(110) CoNiSi surface (space group Pnma), 4.4 Å film
functional: PBEsol
D(E) averaged from about 0.2 eV below to about 0.2 eV above E_F: 1.028 states/eV per atom
DOS spin polarization near E_F: -34.79 %
maximum local spin moment: 1.161 Bohr magnetons

praseodymium oxytelluride (space group I4/mmm)
functional: r2SCAN
clamped-ion dielectric permittivity ε(∞): 6.23
lattice contribution to the permittivity ε_latt: 13.6
refractive index n: 2.50
linear birefringence: 0.233
below-gap reflectance: 0.183
clamped-ion polarisability: 16.6 Å³ per formula unit

Fd-3m ScNi2(100) on R-3m CdCN2(01-12)
functional: r²SCAN+rVV10
smallest cross-interface atomic separation: 2.11 Å
dipole potential step across the interface: -0.559 eV

Cmcm SrSn(010) on R-3m Ba3As2O8(0001)
functional: r²SCAN+rVV10 with HSE06 band edges
remark: this method failed a lab check: a barrier's change between two metals on one substrate
Schottky barrier to the conduction band: 0.55 eV
Schottky barrier to the valence band: 5.72 eV